First-principles data

Task: estimate the PBE+D3(BJ) result for hexagonal MoTaSe4 (P-6m2).
Answer: unit cell volume 122.9 Å³ and number of atoms in the cell 6

Q: What does r²SCAN give for monoclinic Sr3Ag2Ge4 (C2/m)?
A: The unit cell volume (Z = 2) is 461.2 Å³ and the volume per atom is 25.62 Å³.